CoAuGa2Al2 in R-3m
functional: MACE-MPA-0 (machine-learned potential)
volume of the unit cell (hexagonal axes): 309.1 Å³
number of atoms in the cell: 18

orthorhombic Sr2Ni2Si5Ge in Amm2
functional: r2SCAN+rVV10
volume of the unit cell: 343.6 Å³
number of atoms in the cell: 20
volume per atom: 17.18 Å³

cubic ZrMo in Pm-3m
functional: DFT (r2SCAN)
volume of the unit cell (2 atoms): 37.04 Å³

Tl2SrO4 in Pnma
functional: DFT (r2SCAN)
volume of the unit cell: 406.6 Å³
number of atoms in the cell: 28

monoclinic Ba3MgCd2O6 in C2
functional: hybrid DFT (HSE06)
volume of the unit cell: 446.4 Å³
number of atoms in the cell: 24
volume per atom: 18.60 Å³

orthorhombic Mg2Zn6Se3STe4 in Fmm2
functional: optPBE-vdW
volume of the unit cell: 1743 Å³
number of formula units Z: 4

MgCuAuGa in F-43m
functional: DFT (r2SCAN)
volume of the unit cell: 246.4 Å³
number of atoms in the cell: 16

SrGaB2S6 in R-3
functional: hybrid DFT (HSE06)
volume of the unit cell (hexagonal axes, 30 atoms): 646.2 Å³
volume per atom: 21.54 Å³